First-principles data

## K6AuBr5 (No. 12)
r2SCAN + spin-orbit coupling results
valence spin splitting: 0.00 meV
valence spin splitting coefficient α: 0.00 eV Å
conduction spin splitting: 0.00 meV
conduction spin splitting coefficient α: 0.00 eV Å